Computed values

NiPdVSe4 (Imma) by r²SCAN → heat of formation -0.52 eV atom⁻¹
C13H18ClNO2S (P-1) by r2SCAN+rVV10 → heat of formation -0.21 eV atom⁻¹
LaGa2Si2 (P-3m1) by PET-OMat-S (machine-learned potential) → heat of formation -0.37 eV atom⁻¹
KEuPd2F8 (I422) by r²SCAN → heat of formation -2.54 eV atom⁻¹
Lu2ZrO5 (Cmcm) by HSEsol → heat of formation -3.72 eV atom⁻¹
Ti6Rh2N (P21/c) by r²SCAN → heat of formation -0.81 eV atom⁻¹
columbite CaNb2O6 by BEEF-vdW → heat of formation -2.90 eV atom⁻¹; vs lab value: formation enthalpy = -2675.2 kJ/mol (298 K)
SrCu2Al (P63/mmc) by r²SCAN → heat of formation -0.26 eV atom⁻¹
Sr3Au3Ge2 (Cmcm) by r²SCAN → heat of formation -0.73 eV atom⁻¹
Ca2Au3Zn4In (P-4m2) by r²SCAN → heat of formation -0.49 eV atom⁻¹
Y2Sc2AlN5 (Immm) by r²SCAN → heat of formation -1.74 eV atom⁻¹
Ba2Cu2ZnO2Se2 (I4/mmm) by DFT-LDA (remark: doubtful: it includes the strain energy of another functional's geometry) → heat of formation -1.57 eV atom⁻¹